Zr₆PtSi₂ (P6̄2m, #189) / DFT (r2SCAN) / resistivity from phonons at 300 K (in the basal plane): 136.4 μΩ cm / resistivity from phonons at 300 K (along c): 41.64 μΩ cm / electron-phonon coupling constant λ: 0.573 / electrons' mean free path at 300 K: 2.451 nm
ZrNb₄VN₆ (R3, #146) / DFT (r2SCAN) / resistivity from phonons at 300 K (in the basal plane): 64.39 μΩ cm / resistivity from phonons at 300 K (along c): 34.56 μΩ cm / electron-phonon coupling constant λ: 0.343 / electrons' mean free path at 300 K: 4.727 nm
NbNiSi (I4/mmm), on the lattice of ZrNiSi / DFT (r2SCAN) / resistivity from phonons at 300 K (in the basal plane): 48.15 μΩ cm / resistivity from phonons at 300 K (along c): 29.47 μΩ cm / electron-phonon coupling constant λ: 0.348 / electrons' mean free path at 300 K: 3.836 nm
TiIr₂In (I4/mmm, #139), with the lattice vectors of HfIr₂In / DFT (PBEsol) / resistivity from phonons at 300 K (in the basal plane): 56.42 μΩ cm / resistivity from phonons at 300 K (along c): 6.905 μΩ cm / electron-phonon coupling constant λ: 0.267 / electrons' mean free path at 300 K: 11.38 nm